Calculated properties

compound & space group & functional & result \\
\hline
Ir2MnTe6 & C2/m & PET-OMat-S (machine-learned potential) & cell volume 427.9 Å³; number of atoms in the cell 18 \\
Ge1 Ni4 Si3 & Pm, #6 & PBEsol & cell volume (8 atoms) 97.12 Å³ \\
intermetallic Ni$_7$Ga & P$\bar{6}$m2, #187 & r2SCAN & cell volume (8 atoms) 86.56 Å³ \\
chalcopyrite AgInTe$_2$ & - & optB86b-vdW & cell volume (Z = 4) 543.7 Å³ \\
gallium ruthenium oxide (GaRuO$_4$) & Cmmm, #65 & r2SCAN & cell volume (12 atoms) 125.0 Å³; volume per atom 10.42 Å³ \\
Zr4Cu3AuAlGa3 & R3m & MACE-MPA-0 (machine-learned potential) & cell volume (hexagonal axes) 681.4 Å³; number of formula units Z 3 \\
N2 O1 Zr2 & C2/m, #12 & r2SCAN & cell volume (30 atoms) 365.1 Å³; volume per atom 12.17 Å³ \\
strontium magnesium germanide (SrMg$_4$Ge$_3$) & P4/mmm, #123 & r2SCAN & cell volume (8 atoms) 180.6 Å³; volume per atom 22.58 Å³ \\
intermetallic Ho$_2$Tm$_2$Ir$_3$ & R$\bar{3}$m, #166 & r2SCAN & cell volume (hexagonal axes, 21 atoms) 451.1 Å³ \\
Li2 S2 Se2 Si1 Zn1 & C2, #5 & PBEsol & cell volume 324.9 Å³; number of atoms in the cell 16 \\
cadmium zinc telluride (Cd$_2$ZnTe$_3$) & Imm2, #44 & r2SCAN & cell volume (12 atoms) 394.5 Å³; volume per atom 32.88 Å³ \\
TiN & P-6m2 & MACE-MPA-0 (machine-learned potential) & cell volume 19.54 Å³; number of atoms in the cell 2 \\